First-principles data

r²SCAN+rVV10 predicts that Ba1 Se2 Zn1 (Pmc2_1, no. 26) has an energy separation ΔE to the next valence band of 0.01 eV.

r²SCAN+rVV10 predicts that Be1 Br5 Ca1 K1 (C2/c, no. 15) has an energy separation ΔE to the next valence band of 0.00 eV.

r²SCAN+rVV10 gives C10H12N8O4 (C2/c, no. 15) an energy separation ΔE to the next valence band of 0.00 eV.

DFT-r2SCAN gives Cs2 F6 In1 Tl1 (Fm-3m, no. 225) an energy separation ΔE to the next valence band of 2.00 eV.

DFT-r2SCAN gives Cl1 Dy1 O3 Se1 (Pnma, no. 62) an energy separation ΔE to the next valence band of 0.00 eV.

DFT-r2SCAN predicts that Cd1 O6 Pt3 (Cmmm, no. 65) has an energy separation ΔE to the next valence band of 1.06 eV.

r²SCAN+rVV10 predicts that Er2 S6 Sb1 Tl3 (C2/m, no. 12) has an energy separation ΔE to the next valence band of 0.54 eV.

r²SCAN+rVV10 gives C2H6CdCl2N10 (P2_1/c, no. 14) an energy separation ΔE to the next valence band of 0.00 eV.

r²SCAN+rVV10 predicts that S1 Sn1 (I4/m, no. 87) has an energy separation ΔE to the next valence band of 0.58 eV.

DFT-r2SCAN predicts that Ca1 Ga1 Nb1 O5 (C2/c, no. 15) has an energy separation ΔE to the next valence band of 0.11 eV.

r²SCAN+rVV10 predicts that O3 Pb1 Rb1 Y1 (P2_1/m, no. 11) has an energy separation ΔE to the next valence band of 0.06 eV.

r²SCAN+rVV10 predicts that As3 Cd2 P1 Sn2 (C2, no. 5) has an energy separation ΔE to the next valence band of 0.05 eV.

r²SCAN+rVV10 gives TbInSnCl6 (P312) an energy separation ΔE to the next valence band of 0.94 eV.

DFT-r2SCAN gives Al2 Se3 (Pnma, no. 62) an energy separation ΔE to the next valence band of 0.00 eV.

DFT-r2SCAN predicts that Ac3 Mg2 O9 Ta1 (P-3m1, no. 164) has an energy separation ΔE to the next valence band of 0.00 eV.

r²SCAN+rVV10 gives C18H12F4 (P-1, no. 2) an energy separation ΔE to the next valence band of 1.21 eV.

DFT-r2SCAN predicts that NaNb6O15F (Amm2) has an energy separation ΔE to the next valence band of 0.04 eV.

r²SCAN+rVV10 predicts that C14H10FNO2 (P21) has an energy separation ΔE to the next valence band of 0.00 eV.

r²SCAN+rVV10 predicts that As2 Cs2 Pd1 (Cmcm, no. 63) has an energy separation ΔE to the next valence band of 0.00 eV.

r²SCAN+rVV10 gives Ce1 Cs2 S3 (Cmcm, no. 63) an energy separation ΔE to the next valence band of 0.10 eV.

DFT-r2SCAN predicts that Cs3 H8 Nb1 (Cm, no. 8) has an energy separation ΔE to the next valence band of 0.01 eV.

DFT-r2SCAN predicts that Al2 Be1 S4 (I-4, no. 82) has an energy separation ΔE to the next valence band of 0.00 eV.

r²SCAN+rVV10 gives C13H10N2O3 (P-1, no. 2) an energy separation ΔE to the next valence band of 0.00 eV.

DFT-r2SCAN predicts that O5 Se2 Zn1 (Pbcn, no. 60) has an energy separation ΔE to the next valence band of 0.08 eV.